{"compound": "CdPdY", "space_group": "P-62m, No. 189", "method": "SevenNet-0 (machine-learned potential)", "cell volume V [Å³]": 199.1, "number of atoms in the cell": 9}
{"compound": "Li2CuAs", "space_group": "P63/mmc", "method": "optB86b-vdW", "cell volume V (8 atoms) [Å³]": 118.6}
{"compound": "CuLa2O5Sr", "space_group": "C2/m, No. 12", "method": "r²SCAN", "volume of the unit cell (Z = 16) [Å³]": 2160}
{"compound": "Sn2C3Si3", "space_group": "Amm2", "method": "r²SCAN", "volume of the conventional unit cell [Å³]": 243.6, "number of atoms in the cell": 16}